First-principles data

La2RuPt3Si4 [P-4m2]
functional: DFT (r2SCAN)
real part of the dielectric function at 633 nm: 1.8
Im(ε) at 633 nm: 16

HfTiZn2 [Fm-3m]
functional: DFT (r2SCAN)
real part of the dielectric function at 633 nm: 2.1
Im(ε) at 633 nm: 23

WRhZn [P4/nmm]
functional: DFT (r2SCAN)
real part of the dielectric function at 633 nm: 1.6
Im(ε) at 633 nm: 40

Pt4Cu [R-3m]
functional: DFT (r2SCAN)
real part of the dielectric function at 633 nm: -20
Im(ε) at 633 nm: 21

La4AuGaO [Cmcm]
functional: DFT (r2SCAN)
real part of the dielectric function at 633 nm: -2.0
Im(ε) at 633 nm: 17

Zr2NiRu [P4/mmm]
functional: DFT (r2SCAN)
real part of the dielectric function at 633 nm: 2.0
Im(ε) at 633 nm: 18

VRhGa [P63/mmc]
functional: DFT (r2SCAN)
real part of the dielectric function at 633 nm: -3.2
Im(ε) at 633 nm: 33

Ni5Si3 [Cmmm]
functional: DFT (r2SCAN)
real part of the dielectric function at 633 nm: 0.70
Im(ε) at 633 nm: 18